formula; symmetry; system; theory; result
hexagonal VSi₂; -; (112̄0) in-plane biaxial strain of +0.5%; CHGNet 0.3.0 (machine-learned potential); "energy relative to the unstrained cell 0.298 meV/atom; mean in-plane stress, positive in tension 0.796 GPa"
Rb₂Zn₂OSe₂; C2/m; -2% uniaxial strain parallel to [100]; DFT (LDA); "energy relative to the unstrained cell 2.610 meV/atom; uniaxial stress, positive in tension -1.872 GPa"